Task: estimate the r²SCAN+U+rVV10 result for RbKMnCl$_6$ [P312].
Answer: Rb 4p orbital occupancy per atom 6.0, occupied Rb 4p band center relative to the valence band maximum -8.76 eV, K 3p orbital occupancy per atom 6.0, occupied K 3p band center relative to the valence band maximum -11.11 eV, Mn 3d orbital occupancy per atom 5.0 and occupied Mn 3d band center relative to the valence band maximum -3.79 eV